First-principles data

Compound, Symmetry, Case, Method, Result, measured
TiAl5 (010) surface, #12, 17.1 Å film, PBEsol+DMFT, Sommerfeld constant 8.946 mJ/(mol K²), -
Mg2Ni3Sn, P63/mmc, -, DFT (r2SCAN), energy above the convex hull 7 meV atom⁻¹; cohesive energy per atom 3.66 eV per atom; density of states at the Fermi level 0.44 per eV per atom; unrenormalised electronic heat capacity coefficient 6.18 mJ/(mol K²); theoretical density 6.40 g/cc; formation energy per atom including spin-orbit coupling -0.222 eV per atom, -
LaRhSb, #62, -, DFT (r2SCAN), energy above the convex hull 0.0 meV atom⁻¹; cohesive energy per atom 5.07 eV per atom; density of states at the Fermi level 0.74 per eV per atom; unrenormalised electronic heat capacity coefficient 5.22 mJ/(mol K²); theoretical density 8.56 g/cc; formation energy per atom including spin-orbit coupling -1.099 eV per atom, Sommerfeld coefficient 7.71 mJ/(mol K²)
Ti2Cu2C, #166, on the lattice of Ti2Au2C, PBEsol+DMFT, Sommerfeld constant 7.075 mJ/(mol K²), -
CeTeS, #62, -, r2SCAN+rVV10, energy above the convex hull 85 meV atom⁻¹; cohesive energy per atom 5.09 eV per atom; density of states at the Fermi level 0.39 per eV per atom; unrenormalised electronic heat capacity coefficient 2.79 mJ/(mol K²); theoretical density 6.64 g/cc; formation energy per atom including spin-orbit coupling -1.788 eV per atom, -
U3Au3Sn4, I-43d, -, DFT (r2SCAN), energy above the convex hull 0.0 meV atom⁻¹; cohesive energy per atom 4.38 eV per atom; density of states at the Fermi level 0.59 per eV per atom; unrenormalised electronic heat capacity coefficient 14.0 mJ/(mol K²); theoretical density 11.86 g/cc; formation energy per atom including spin-orbit coupling -0.420 eV per atom, "Sommerfeld coefficient 840 mJ/(mol K²) (Y3Au3Sb4 type, polycrystal, C/T extrapolated to 0 K including low-temperature upturn)"
ZrCu, #8, -, DFT (r2SCAN), energy above the convex hull 21 meV atom⁻¹; cohesive energy per atom 4.93 eV per atom; density of states at the Fermi level 0.88 per eV per atom; unrenormalised electronic heat capacity coefficient 4.14 mJ/(mol K²); theoretical density 7.40 g/cc, ZrCu (amorphous): density 7.3 g/cm³
Zr2RhHg, P4/mmm, -, PBEsol+DMFT, Sommerfeld constant 15.832 mJ/(mol K²), -
pyrochlore neodymium stannate (Nd2Sn2O7), -, -, DFT (r2SCAN), 50 K vibrational entropy 15 J/(mol K); 100 K vibrational entropy 57 J/(mol K); 200 K vibrational entropy 148 J/(mol K); 298 K vibrational entropy 227 J/(mol K); 600 K vibrational entropy 394 J/(mol K); 1000 K vibrational entropy 528 J/(mol K), -
Y3Ru2Ge2, #57, -, DFT (r2SCAN), energy above the convex hull 12 meV atom⁻¹; cohesive energy per atom 5.42 eV per atom; density of states at the Fermi level 0.40 per eV per atom; unrenormalised electronic heat capacity coefficient 6.58 mJ/(mol K²); theoretical density 7.05 g/cc, -
Ba3Ni2O5, Cmcm, -, "PET-OMat, harmonic, at constant volume, on a structure that the potential relaxed and DFT didn't", harmonic vibrational heat capacity at T = 298 K using a machine-learning force field (MLFF) 220 J/(mol K), -
NbRhGa, #194, -, DFT (r2SCAN), energy above the convex hull 0.0 meV atom⁻¹; cohesive energy per atom 5.53 eV per atom; density of states at the Fermi level 0.44 per eV per atom; unrenormalised electronic heat capacity coefficient 3.12 mJ/(mol K²); theoretical density 9.76 g/cc, -
CoCrWO6, P42nm, -, r2SCAN+U, 50 K vibrational entropy 4.5 J/(mol K); 100 K vibrational entropy 23.4 J/(mol K); 200 K vibrational entropy 79.2 J/(mol K); 298 K vibrational entropy 135.0 J/(mol K); 600 K vibrational entropy 263.7 J/(mol K); 1000 K vibrational entropy 371.7 J/(mol K), -
Mo2IrRh, #123, -, PBEsol+DMFT, Sommerfeld constant 5.216 mJ/(mol K²), -
ScMgZrAl, F-43m, -, DFT (r2SCAN), energy above the convex hull 71 meV atom⁻¹; cohesive energy per atom 4.00 eV per atom; density of states at the Fermi level 0.58 per eV per atom; unrenormalised electronic heat capacity coefficient 5.48 mJ/(mol K²); theoretical density 3.82 g/cc, -
rhombohedral perovskite LaCuO3, -, +1.2% uniaxial strain along [0001], PBEsol+DMFT, Sommerfeld constant 3.660 mJ/(mol K²), -